Calculated properties

According to PBEsol, LaNi2Zn5 (Immm) has a cell volume (Z = 2) of 253.1 Å³ and a volume per atom of 15.82 Å³.

According to PBEsol, Ba2CuZnSn2 (P-6m2) has a cell volume of 178.6 Å³ and a number of formula units Z of 1.

At the WC level, Li2MgH4 (I4/mmm) shows a cell volume of 143.7 Å³ and a number of formula units Z of 2.

At the HSE06 level, Ta2Pd3 (Fmmm) shows a cell volume of 316.9 Å³ and a number of atoms in the cell of 20.

At the SG4 level, YScInN3 (P3m1) shows a cell volume of 75.80 Å³, a number of atoms in the cell of 6 and a volume per atom of 12.63 Å³.

At the PBEsol level, NiAgAs (F-43m) shows a cell volume of 191.2 Å³ and a number of formula units Z of 4.

At the r2SCAN level, MoCo3 (R-3m) shows a cell volume (hexagonal axes, 36 atoms) of 412.9 Å³ and a volume per atom of 11.47 Å³.

At the SCAN level, RbPbBr3 (Pnma) shows a cell volume (20 atoms) of 706.4 Å³.

At the r²SCAN+rVV10 level, FeRuF6 (P21/c) shows a cell volume of 189.8 Å³ and a number of atoms in the cell of 16.

According to r2SCAN, Zn2GaAl (C2/m) has a cell volume of 123.8 Å³ and a number of atoms in the cell of 8.

According to LDA, NbMoRu (P4/nmm) has a cell volume of 92.36 Å³ and a number of atoms in the cell of 6.

According to LDA, K4NiPdTe4 (C2/m) has a cell volume of 579.8 Å³, a number of formula units Z of 2 and a volume per atom of 28.99 Å³.

At the rSCAN level, CsLaS2 (R3m) shows a cell volume (hexagonal axes, Z = 3) of 394.0 Å³ and a volume per atom of 32.84 Å³.

According to LDA, gamma′-GaSe has a cell volume (hexagonal axes) of 282.7 Å³ and a number of formula units Z of 6.

According to MACE-MPA-0 (machine-learned potential), YbPt5 (P6/mmm) has a cell volume of 110.8 Å³, a number of formula units Z of 1 and a volume per atom of 18.46 Å³.

According to optB88-vdW, Sc2ZrN2 (R-3m) has a cell volume (hexagonal axes) of 216.6 Å³ and a number of atoms in the cell of 15.

At the rev-vdW-DF2 level, CaBiN (Pmmn) shows a cell volume of 132.1 Å³, a number of formula units Z of 2 and a volume per atom of 22.02 Å³.

At the PET-OMat-S (machine-learned potential) level, 24R-SiC (R3m) shows a cell volume (hexagonal axes) of 503.2 Å³ and a number of formula units Z of 24.

According to LDA, InGaSSe (P3m1) has a cell volume of 96.06 Å³, a number of formula units Z of 1 and a volume per atom of 24.02 Å³.

According to PET-OMat-S (machine-learned potential), TaNb (P21/m) has a cell volume (4 atoms) of 73.21 Å³.

According to HSE06, Ge5Sn (Imm2) has a cell volume (Z = 2) of 297.6 Å³.

At the BEEF-vdW level, L12 NbCo3 shows a cell volume (Z = 1) of 48.27 Å³.

According to r²SCAN+rVV10, LiBaNdS3 (Pnma) has a cell volume of 595.9 Å³ and a number of formula units Z of 4.

At the r2SCAN level, LaYCu2 (P4/mmm) shows a cell volume of 89.65 Å³ and a number of atoms in the cell of 4.